a-Si0.83Zn0.17O1.83; DFT (r2SCAN) (remark: a learned potential made the glass); static dielectric constant: 4.983
BaRh3B2 [P6/mmm], Fe substituting for Rh, 1 in 18; DFT-PBEsol; density of states within about 0.4 eV of the Fermi level: 0.328 states/eV per atom